Computed values

* YNiSi (space group P-6m2): DFT-r2SCAN (remark: doubtful: it relaxed to a cell whose proportions differ from the given one's by over 8%) C13 83.20 GPa, C33 123.1 GPa, C44 54.23 GPa, direction-averaged ωp 5.221 eV, Drude plasma frequency for light polarized in the basal plane 5.920 eV, Drude plasma energy ħω_p along the c axis 3.416 eV
* trigonal IrKS2 (space group P-3m1, No. 164): optB88-vdW C13 42.79 GPa, C33 120.0 GPa, C44 36.64 GPa, Poisson's ratio from the Hill-averaged bulk and shear moduli 0.273, aggregate compressional wave velocity VP 4.733 km s⁻¹, S-wave velocity of the polycrystalline material 2.643 km s⁻¹
* trigonal K2CsI3 (space group P-3m1, No. 164): DFT-PBEsol C13 9.43 GPa, C33 15.76 GPa, C44 9.28 GPa, Poisson's ratio from the Hill-averaged bulk and shear moduli 0.293, aggregate compressional wave velocity VP 2.309 km s⁻¹, S-wave velocity of the polycrystalline material 1.249 km s⁻¹
* trigonal CsGeSbI6 (space group P312, No. 149): DFT (LDA) (remark: doubtful: it relaxed to a cell whose proportions differ from the given one's by over 8%) C13 9.94 GPa, C33 11.69 GPa, C44 5.44 GPa, Poisson's ratio from the Hill-averaged bulk and shear moduli 0.368, aggregate compressional wave velocity VP 2.026 km s⁻¹, S-wave velocity of the polycrystalline material 0.926 km s⁻¹
* trigonal HfTlLiF6 (space group P312, No. 149): DFT-PBEsol C13 18.12 GPa, C33 35.31 GPa, C44 11.28 GPa, Poisson's ratio from the Hill-averaged bulk and shear moduli 0.323, aggregate compressional wave velocity VP 2.759 km s⁻¹, S-wave velocity of the polycrystalline material 1.410 km s⁻¹
* tetragonal Al3Co2Mn (space group P4/mmm, No. 123): DFT-r2SCAN (remark: doubtful) C13 84.85 GPa, C33 211.1 GPa, C44 144.8 GPa, maximum spin magnetic moment on a single atom 2.852 Bohr magnetons, Poisson's ratio from the Hill-averaged bulk and shear moduli 0.178, aggregate compressional wave velocity VP 6.695 km s⁻¹
* trigonal CaSrNCl (space group P-3m1, No. 164): DFT (LDA) C13 35.11 GPa, C33 124.6 GPa, C44 36.09 GPa, Poisson's ratio from the Hill-averaged bulk and shear moduli 0.250, aggregate compressional wave velocity VP 5.680 km s⁻¹, S-wave velocity of the polycrystalline material 3.278 km s⁻¹
* Mg2AlSn (space group I4/mmm): DFT-PBEsol C13 40.50 GPa, C33 85.14 GPa, C44 19.12 GPa, direction-averaged ωp 8.954 eV, Drude plasma frequency for light polarized in the basal plane 9.402 eV, Drude plasma energy ħω_p along the c axis 7.983 eV